Calculated properties

formula, theory, unit cell volume [Å³], number of formula units Z, volume per atom [Å³]
fluorite-type AuIn2, r2SCAN+rVV10, 277.9, 4, 23.16